Computed values

[WC] Ge2PdRuSr [I-4m2, #119], Vac_Ru^0, 25-site supercell: DOS within ~0.4 eV of EF = 0.424 states/eV per atom
[r2SCAN+rVV10] As3K5Sn [P2_1/c, #14]: shear modulus μ = 10 GPa, elastic modulus (E) = 27 GPa
[HSEsol] HgMgS4Zn2(11-20) slab [R3m, #160], thickness t = 7.8 Å: surface ionisation energy = 6.5 eV
[r2SCAN+rVV10] As8In2Pr9 [R-3m, #166]: D_calc = 6.44 g/cm^3, DOS at EF = 0.188 per eV per atom
[r2SCAN+U] CaFe2O4-type CaCo2O4: static relative permittivity = 10
[r2SCAN+rVV10] KNa2P [Pmmn, #59]: convex hull distance ΔE_hull = 27 meV/atom, cohesive energy per atom = 2.10 eV atom⁻¹, D_calc = 1.76 g/cm^3
[HSE06] beta-TaON [P21/c], O 1s core level: VBM-referenced binding energy (BE) = 527.45 eV
[HSE06] Cd6HgTe7 [P1, #1], Bi_Te (site 1 of 7), 1-in-14 replacement: calculated maximum gap around the Fermi energy = 0.758 eV, calculated HOMO-LUMO gap = 0.000 eV